First-principles data

* Cl2O3TeZn2 (No. 11): r2SCAN+rVV10 formation energy from the elements -1.39 eV/atom
* AlBPSb (P3m1): LDA formation energy from the elements -0.09 eV/atom